Computed values

We ran r²SCAN on Sc4Hf3Zr2C6N2HF (R3m) and found that its unit cell volume (hexagonal axes, Z = 3) is 691.4 Å³ and its volume per atom is 12.13 Å³.

When HgBe4Se5 (P-4m2) is calculated with r2SCAN+rVV10, the unit cell volume (80 atoms) is 1528 Å³.

When Al4As3Sb (Pmm2) is calculated with GFN1-xTB (tight binding), the unit cell volume is 180.1 Å³, the number of formula units Z is 1 and the volume per atom is 22.51 Å³.

We ran vdW-DF2 on Ga2CS (R3m) and found that its unit cell volume (hexagonal axes, Z = 3) is 218.7 Å³ and its volume per atom is 18.23 Å³.

When the sodium tantalum tungsten oxide Na2TaWO6 (P4/mmm) is calculated with r2SCAN+rVV10, the unit cell volume is 119.0 Å³ and the number of formula units Z is 1.

We ran PET-OMat-S (machine-learned potential) on the sodium gallium antimonide NaGaSb (C2/m) and found that its unit cell volume (12 atoms) is 348.8 Å³.

When the potassium thallium uranium telluride K3TlU2Te6 (C2/m) is calculated with r2SCAN+rVV10, the unit cell volume is 893.8 Å³, the number of atoms in the cell is 24 and the volume per atom is 37.24 Å³.

We ran GGA-PBEsol on the Hf-Zr-Ga-Bi compound Hf3Zr3GaBi2 (P-62m) and found that its unit cell volume is 195.5 Å³ and its number of atoms in the cell is 9.

We ran HSEsol+SOC on the Hf-Mn compound Hf2Mn (I4/mmm) and found that its unit cell volume (6 atoms) is 105.1 Å³.

When the Li-Y-Pb compound LiYPb (Pnma) is calculated with r²SCAN, the unit cell volume is 286.4 Å³ and the number of formula units Z is 4.

We ran PET-OMat-S (machine-learned potential) on Sn3TlN (Pm-3m) and found that its unit cell volume is 117.4 Å³ and its number of formula units Z is 1.

When ZnMgSi2O6 (I222) is calculated with SevenNet-0 (machine-learned potential), the unit cell volume (40 atoms) is 576.6 Å³.